Simulation summary

| compound | space group | system | method | remark | result |
|---|---|---|---|---|---|
| PbCdI4 | C2/m | sheet, 1 layer | HSE06+D3 | - | mean distance to the nearest neighbour 3.062 Å; height between the outermost atoms 3.645 Å; lattice constant a 4.410 Å; lattice constant b 7.790 Å |
| Ca5Sn2P6 | Pbam | - | DFT (r2SCAN) | - | field gradient Vzz (Sn) -3.87 ×10²¹ V/m²; field gradient's asymmetry (Sn) 0.72 |
| WSe₂/In2Se3-oct heterobilayer | - | - | r²SCAN+rVV10 with HSE06 band edges | unreliable, as it has next to no gap; this method failed a lab check: barrier for holes | hole barrier from the lower sheet into the upper -1.431 eV |
| SnGe₃Si | P1 | neutral tin-on-germanium antisite defect (next to 1 Si and 3 Sn), 30-atom supercell, referenced to the pure elements | hybrid DFT (HSE06) | doubtful: it includes the strain energy of another functional's geometry | defect formation energy 0.6 eV |